Computed values

crystal	space group	method	result
monoclinic C6H10Cu2N20	No. 14	r2SCAN+rVV10	energy above hull 403 meV/atom; cohesive energy 4.33 eV/atom; density 2.08 g/cm³
trigonal AgCoH6Na2	No. 164	r2SCAN	energy above hull 32 meV/atom; cohesive energy 2.55 eV/atom; density 3.25 g/cm³
monoclinic Ca2Ni3O8	No. 12	r2SCAN+U	energy above hull 29 meV/atom; density 4.44 g/cm³
KBi3O4Cl2	Amm2	r2SCAN	energy above hull 9 meV/atom; cohesive energy 3.70 eV/atom; density 6.76 g/cm³; formation energy with spin-orbit coupling -1.403 eV/atom
orthorhombic C4H4N2O10V4Zn	No. 63	r2SCAN+rVV10	energy above hull 130 meV/atom; cohesive energy 5.47 eV/atom; density 3.00 g/cm³
monoclinic CClNp	No. 12	r2SCAN+rVV10	energy above hull 0.0 meV/atom; cohesive energy 5.99 eV/atom; density 7.66 g/cm³; formation energy with spin-orbit coupling -1.277 eV/atom
Tl3Pb2UTe6	C2/m	r2SCAN+rVV10	energy above hull 0.0 meV/atom; cohesive energy 3.43 eV/atom; density 7.98 g/cm³; formation energy with spin-orbit coupling -0.520 eV/atom
monoclinic GaO6PaSr2	No. 14	r2SCAN	energy above hull 35 meV/atom; cohesive energy 6.17 eV/atom; density 6.90 g/cm³; formation energy with spin-orbit coupling -3.192 eV/atom
monoclinic CdCs2S4Zn2	No. 12	r2SCAN+rVV10	energy above hull 28 meV/atom; cohesive energy 3.18 eV/atom; density 4.62 g/cm³
rhombohedral Br18KNb6Y	No. 146	r2SCAN+rVV10	energy above hull 0.0 meV/atom; cohesive energy 4.12 eV/atom; density 4.83 g/cm³
In(SeO3)F	P-1	r2SCAN	energy above hull 0.0 meV/atom; cohesive energy 3.96 eV/atom; density 5.04 g/cm³
orthorhombic AlF6KZn	No. 62	r2SCAN	energy above hull 0.0 meV/atom; cohesive energy 4.55 eV/atom; density 3.53 g/cm³
orthorhombic Fe2OS2Sr	No. 59	r2SCAN	energy above hull 0.0 meV/atom; cohesive energy 4.80 eV/atom; density 4.13 g/cm³
rhombohedral NpO12Ta3Tl2	No. 166	r2SCAN	energy above hull 70 meV/atom; cohesive energy 6.30 eV/atom; density 7.76 g/cm³; formation energy with spin-orbit coupling -2.607 eV/atom
monoclinic Pb3Se8U2	No. 12	r2SCAN+rVV10	energy above hull 111 meV/atom; cohesive energy 4.22 eV/atom; density 7.11 g/cm³; formation energy with spin-orbit coupling -0.884 eV/atom
tetragonal AgHgI4Li	No. 82	r2SCAN+rVV10	energy above hull 9 meV/atom; cohesive energy 2.22 eV/atom; density 5.44 g/cm³; formation energy with spin-orbit coupling -0.591 eV/atom
trigonal BiCl6KMn	No. 163	r2SCAN+U+rVV10	energy above hull 17 meV/atom; density 3.24 g/cm³; formation energy with spin-orbit coupling -1.517 eV/atom
monoclinic Cs3Sc2Se6Y	No. 12	r2SCAN+rVV10	energy above hull 8 meV/atom; cohesive energy 4.53 eV/atom; density 4.88 g/cm³
C9H11O3N	P1	r2SCAN+rVV10	energy above hull 194 meV/atom; cohesive energy 4.81 eV/atom; density 1.41 g/cm³
monoclinic BrCl5Np2	No. 6	r2SCAN+U	energy above hull 3 meV/atom; density 5.67 g/cm³
orthorhombic Ni3S4Tl2	No. 69	r2SCAN	energy above hull 0.0 meV/atom; cohesive energy 3.81 eV/atom; density 6.33 g/cm³; formation energy with spin-orbit coupling -0.451 eV/atom
orthorhombic CuO4Se	No. 20	r2SCAN	energy above hull 54 meV/atom; cohesive energy 3.60 eV/atom; density 4.09 g/cm³
orthorhombic Br2OV	No. 71	r2SCAN+U+rVV10	energy above hull 26 meV/atom; density 4.51 g/cm³
triclinic C10H13NO3	No. 2	r2SCAN+rVV10	energy above hull 163 meV/atom; cohesive energy 4.77 eV/atom; density 1.40 g/cm³
KNaB12H12	P1	r2SCAN	energy above hull 8 meV/atom; cohesive energy 4.39 eV/atom; density 1.29 g/cm³
monoclinic Gd4Se4Te3	No. 12	r2SCAN+rVV10	energy above hull 19 meV/atom; cohesive energy 5.03 eV/atom; density 6.60 g/cm³; formation energy with spin-orbit coupling -1.806 eV/atom
Se2Br2	Aea2	r2SCAN+rVV10	energy above hull 1 meV/atom; cohesive energy 2.19 eV/atom; density 4.41 g/cm³
FrNH2	P21/m	r2SCAN	energy above hull 0.0 meV/atom; density 5.17 g/cm³; formation energy with spin-orbit coupling -0.366 eV/atom
palmierite-type Ba3Nb2O8	-	r2SCAN	energy above hull 24 meV/atom; cohesive energy 6.37 eV/atom; density 5.32 g/cm³
AgBiBr6Cs2 double perovskite	-	r2SCAN+rVV10	energy above hull 0.0 meV/atom; cohesive energy 2.92 eV/atom; density 4.97 g/cm³; formation energy with spin-orbit coupling -1.265 eV/atom
trigonal AcAs2Cs3O6	No. 164	r2SCAN	energy above hull 0.0 meV/atom; cohesive energy 4.52 eV/atom; density 5.32 g/cm³; formation energy with spin-orbit coupling -2.155 eV/atom
monoclinic S4TeZr	No. 12	r2SCAN+rVV10	energy above hull 104 meV/atom; cohesive energy 4.32 eV/atom; density 4.03 g/cm³; formation energy with spin-orbit coupling -0.848 eV/atom